[DFT (r2SCAN)] LaPd₂Al₂ (P4/nmm): volume of the conventional unit cell = 197.2 Å³, number of atoms in the cell = 10
[DFT (PBE)] RbMnCrF6 (Imma): volume of the conventional unit cell (Z = 4) = 592.2 Å³
[DFT (PBEsol)] Ru2MoCrN4 (P-6m2): volume of the conventional unit cell (8 atoms) = 73.70 Å³, volume per atom = 9.213 Å³
[GAM] Hg₂STe (P3m1): volume of the conventional unit cell = 269.7 Å³, number of formula units Z = 2, volume per atom = 33.71 Å³